DFT results

Task: estimate the HSE result for the F(S) defect in monoclinic Ag₄K₂S₃ in #12 (site 4i at 0.35 0 0.46) (remark: further charges may be stable).
Answer: transition level ε(+/-) measured from the VBM 0.81 eV and transition level ε(+/-) measured down from the CBM 0.06 eV

Task: estimate the HSE result for monoclinic InNi₂S₃ in #7.
Answer: theoretical direct band gap 0.08 eV

Q: What does GGA-PBEsol give for rhombohedral CdO₆Sc₂Sn in #146?
A: The heat of formation is -2.55 eV/atom.

Q: What does r²SCAN give for the Cᵢ defect in monoclinic C₄NbTi₅ in #12?
A: The interstitial carbon binding energy is 2.51 eV, the excess volume of the cell with one added C atom over the pristine cell is 1.7 Å³ and the Δμ_tot of the cell upon incorporation of a single C atom is -2.46 Bohr magnetons.

Task: estimate the r²SCAN result for orthorhombic Al₄IrSr in #51.
Answer: elastic stiffness constant C11 131 GPa, elastic stiffness constant C12 68.3 GPa, elastic stiffness constant C13 31.4 GPa, elastic stiffness constant C22 154 GPa, elastic stiffness constant C23 41.1 GPa and elastic stiffness constant C33 94.8 GPa

Q: What does r2SCAN+SOC give for the (10-10) hexagonal Ag₂AlBa surface in #194 (11.9 Å film)?
A: The theoretical band gap is 0.00 eV.

Task: estimate the GGA-PBEsol result for orthorhombic C₂NV₃ in #71.
Answer: atomic volume 8.6 A^3/atom

Task: estimate the r2SCAN+rVV10 result for rhombohedral Ag₄Sn₂Te₅ in #166.
Answer: perceptual lightness L* 77, CIELAB red-green coordinate a* -1, color parameter b* -4 and C*_ab 5